Computed values

Task: estimate the PET-OMat-S+D3(BJ) (machine-learned potential) result for InGaS3 (Cmc2_1, no. 36) ((010) in-plane biaxial strain of -0.75%).
Answer: wavenumber of the lowest-lying optical phonon at the Brillouin zone centre (negative if imaginary) 39.61 cm-1

Q: What does BEEF-vdW give for Pt2Se3 (R-3m) (-2% biaxial strain in the (0001) plane)?
A: The mean atomic volume is 21.8 Å³ per atom.